AgCa in Cmcm, orthorhombic by Meep, on r2SCAN → extinction ratio of the wire-grid polarizer at 365 nm 7.8 dB, TM transmittance of the wire grid at 365 nm 50 %